Q: What does r2SCAN+rVV10 give for ordered La₃SbTe₁.₅S₀.₅ (C2/m, #12)?
A: The plasma frequency is 2.17 eV, the rms Fermi velocity is 4.06 ×10⁵ m/s, the resistivity times mean free path is 45.0 ×10⁻¹⁶ Ω m², the lowest plasma frequency is 1.81 eV, the highest plasma frequency is 2.53 eV and the resistivity times mean free path along best axis is 33.6 ×10⁻¹⁶ Ω m².

Task: estimate the DFT (r2SCAN) result for TiCrRuGa (F-43m).
Answer: plasma frequency 0.70 eV, rms Fermi velocity 2.58 ×10⁵ m/s, resistivity times mean free path 317 ×10⁻¹⁶ Ω m² and spin polarisation of current 54 %

Task: estimate the DFT (r2SCAN) result for TiVMoPt (F4̄3m, #216).
Answer: plasma frequency 3.29 eV, rms Fermi velocity 2.19 ×10⁵ m/s, resistivity times mean free path 11.8 ×10⁻¹⁶ Ω m² and spin polarisation of current 24 %

Task: estimate the DFT (r2SCAN) result for Ag₄ZnGa₃ (Immm, #71).
Answer: plasma frequency 7.29 eV, rms Fermi velocity 11.6 ×10⁵ m/s, resistivity times mean free path 11.3 ×10⁻¹⁶ Ω m², lowest plasma frequency 6.83 eV, highest plasma frequency 7.52 eV and resistivity times mean free path along best axis 10.3 ×10⁻¹⁶ Ω m²

Task: estimate the DFT (r2SCAN) result for Rb₂MnIr₃O₁₂ (R3̄m, #166).
Answer: plasma frequency 1.89 eV, rms Fermi velocity 1.98 ×10⁵ m/s, resistivity times mean free path 30.6 ×10⁻¹⁶ Ω m², lowest plasma frequency 1.63 eV, highest plasma frequency 2.01 eV and resistivity times mean free path along best axis 27.3 ×10⁻¹⁶ Ω m²

Q: What does DFT (r2SCAN) give for VMnIr₆ (P4/mmm, #123)?
A: The plasma frequency is 5.10 eV, the rms Fermi velocity is 4.22 ×10⁵ m/s, the resistivity times mean free path is 9.04 ×10⁻¹⁶ Ω m², the lowest plasma frequency is 4.70 eV, the highest plasma frequency is 5.28 eV and the resistivity times mean free path along best axis is 8.44 ×10⁻¹⁶ Ω m².

Q: What does DFT (r2SCAN) give for ScFe2Al10 (Cmcm)?
A: The plasma frequency is 2.01 eV, the rms Fermi velocity is 2.72 ×10⁵ m/s, the resistivity times mean free path is 36.1 ×10⁻¹⁶ Ω m², the lowest plasma frequency is 1.69 eV, the highest plasma frequency is 2.21 eV and the resistivity times mean free path along best axis is 29.9 ×10⁻¹⁶ Ω m².

Task: estimate the DFT (r2SCAN) result for Ta₆MnGa₂ (P6̄2m, #189).
Answer: plasma frequency 3.86 eV, rms Fermi velocity 4.33 ×10⁵ m/s, resistivity times mean free path 14.7 ×10⁻¹⁶ Ω m², lowest plasma frequency 2.21 eV, highest plasma frequency 5.91 eV and resistivity times mean free path along best axis 6.27 ×10⁻¹⁶ Ω m²